Boltzmann equation in r²SCAN+rVV10 predicts that MgZn2P2 (P-3m1) has a relative coherence contribution to the lattice thermal conductivity at 300 K (BTE, r2SCAN) of 5.46 %, a κ_L,max/κ_L,min at 300 K (r2SCAN, BTE) of 1.41, a 300 K lattice thermal conductivity (LTC) in the lowest-κ direction from r2SCAN Boltzmann transport calculations of 3.07 W/m-K, a mean phonon Γ/ω at 300 K (r2SCAN BTE) of 4.15 % and an isotropically averaged lattice contribution to the thermal conductivity at 300 K (vdW-corrected r2SCAN) of 3.92 W/m-K.
r²SCAN with HSE06 band edges predicts that a Li dopant on a Ca site in tetragonal CaAg2O4 (I41/a) (remark: further charges may be stable) has an acceptor ionization energy (−/0) of 0.55 eV and a trap depth E_c − E_t (−/0) of 1.93 eV.
r²SCAN+rVV10 gives SrB2Cl8 (C2/c) an E_above_hull of 37 meV atom⁻¹, a cohesive energy of 3.89 eV atom⁻¹ and a density ρ of 2.43 g/cc.
r²SCAN+rVV10 with HSE06 band edges predicts that Cs vacancy in CsPrS2 (R-3m) (remark: further charges may be stable) has a photoluminescence linewidth at 300 K for recombination of a conduction-band electron with the defect in charge state 0 of 0.37 eV.
r²SCAN+rVV10 gives I4/mcm CoSn2(101) on Fd-3m C(110), fit 3 a minimum distance across the interface d_min of 2.02 Å.
strained cells' stresses (r²SCAN+rVV10) predicts that Cu3VSe4 (P-43m) (temperature: 600, carriers: electrons, doping: 19) has a longitudinal (P-wave) modulus fed into AMSET of 75 GPa.
r²SCAN+rVV10 with HSE06 band edges gives orthorhombic BiVO4(010) with a TiGa3(112) overlayer (remark: this method failed a lab check: a barrier's change between two metals on one substrate) a hole Schottky barrier of 3.22 eV.
r2SCAN gives Tl2AgGa3Al4S12 (P21) a B_0 of 30 GPa.